Calculated properties

Task: estimate the r2SCAN+rVV10 and r2SCAN result for CdInAsS (R3m).
Answer: ⟨ħω_LO⟩ 33 meV